When tetragonal Pt4NiPd4 (I4/mmm) is calculated with PBEsol+DMFT, the electronic specific-heat coefficient γ is 50.463 mJ/(mol K²). When tetragonal NiLaAs (I4_1md) is calculated with PBEsol+DMFT, the electronic specific-heat coefficient γ is 5.061 mJ/(mol K²). When orthorhombic Ni5Ru (Pmmn) is calculated with PBEsol+DMFT, the electronic specific-heat coefficient γ is 47.070 mJ/(mol K²). We ran PBEsol+DMFT on monoclinic TaVMg2N4 (P2/m) and found that its electronic specific-heat coefficient γ is 31.888 mJ/(mol K²). When L12 TiPd3 (Pm-3m) is calculated with PBEsol+DMFT, the electronic specific-heat coefficient γ is 3.912 mJ/(mol K²). We ran PBEsol+DMFT on La2Pd2Zn (C2/m) and found that its electronic specific-heat coefficient γ is 7.295 mJ/(mol K²). When the (10-11) surface of MgFe6Ge4 (R-3m) (8.4 Å film) is calculated with PBEsol+DMFT, the electronic specific-heat coefficient γ is 119.6 mJ/(mol K²). We ran PBEsol+DMFT on tetragonal FeYSi (P4/nmm) and found that its electronic specific-heat coefficient γ is 7.128 mJ/(mol K²). When rhombohedral Co9WVTi (R3m) is calculated with PBEsol+DMFT, the electronic specific-heat coefficient γ is 33.90 mJ/(mol K²). When L12 SnPd3 (Pm-3m) ((111) biaxial strain, ε_∥ = +1.5%, ε_⊥ = 0) is calculated with PBEsol+DMFT, the electronic specific-heat coefficient γ is 1.504 mJ/(mol K²). We ran PBEsol+DMFT on tetragonal InCr4 (I4/m) (remark: not the ground state) and found that its electronic specific-heat coefficient γ is 17.195 mJ/(mol K²). We ran PBEsol+DMFT on cubic AgRuP (F-43m) and found that its electronic specific-heat coefficient γ is 4.260 mJ/(mol K²). When trigonal Al3RhPd2 (P-3m1) is calculated with PBEsol+DMFT, the electronic specific-heat coefficient γ is 6.336 mJ/(mol K²). We ran PBEsol+DMFT on monoclinic TaTi2Si3 (P2/m) and found that its electronic specific-heat coefficient γ is 10.632 mJ/(mol K²). When tetragonal Mo2V3 (I4/mmm) is calculated with PBEsol+DMFT, the electronic specific-heat coefficient γ is 14.785 mJ/(mol K²). We ran PBEsol+DMFT on orthorhombic dicobalt carbide (Co2C) (Pnnm) and found that its electronic specific-heat coefficient γ is 9.651 mJ/(mol K²).